Calculated properties

Crystal & Space group & Functional & Mean linear expansion coefficient α at room temperature [ppm/°C] & Macroscopic Grüneisen parameter at room temperature & Cp(300 K) [J/(mol K)] & Entropy at 298.15 K [J/(mol K)] \\
\hline
Ga4BiSb3 & P-43m, #215 & GGA-PBEsol & 6.164 & 0.671 & 192.08 & 325.52 \\
Sc2TiGeO7 & Cm, #8 & PET-OMAD-S (machine-learned potential) & 3.461 & 0.584 & 204.5 & 197.6 \\
MgCd3As8 & C222 & PET-OMAD-S (machine-learned potential) & 6.445 & 0.464 & 285.5 & 469.8 \\
Cu2AgVTe4 & P-42m, #111 & GGA-PBEsol & 11.07 & 0.658 & 191.52 & 317.44 \\
ZrP & Fm-3m & r²SCAN & 8.853 & 1.866 & 45.84 & 54.40 \\
Mg2AgPtSb2 & P-4m2, #115 & PET-OMAD-S (machine-learned potential) & 12.00 & 1.409 & 145.20 & 225.90 \\
YTiB4 & Pmmm, #47 & GGA-PBEsol & 5.792 & 1.318 & 99.96 & 75.06 \\
rock salt SrSe & - & PET-OMAD-S (machine-learned potential) & 18.06 & 1.673 & 49.86 & 82.16 \\